Formula, Theory, Spacing [Å]
X1 oxyorthosilicate-type La2SiO5(−101) covered by Os(0001), r²SCAN+rVV10, 2.11
Al2O3(0001) (corundum type) covered by Pt(111), r²SCAN+rVV10, 2.32
rock salt-type CaO(001) covered by Ir(111), r²SCAN+rVV10, 2.45
fluorite-type BaF2(111) covered by Ga(010), r²SCAN+rVV10, 1.67
Co(0001) on Y2Si2O7(110) (thortveitite structure), r²SCAN+rVV10, 2.17
BN(0001) (layered boron nitride type) covered by Tl(0001), r²SCAN+rVV10, 3.59
ZrO2(101) (tetragonal zirconia type) covered by Ga(010), r²SCAN+rVV10, 1.73
orthorhombic perovskite-type LaScO3(010) covered by Sn(100), r²SCAN+rVV10, 2.13
Rh(111) on IrSi(011) (MnP structure), r²SCAN+rVV10, 1.73
Ta(110) on KCl(001) (rock salt structure), r²SCAN+rVV10, 2.94
scheelite-type LiYF4(101) covered by Nb(110), r²SCAN+rVV10, 1.78
monazite-type LaPO4(010) covered by Ni(111), r²SCAN+rVV10, 1.71
zircon-type YPO4(100) covered by TiAl(101), r²SCAN+rVV10, 1.91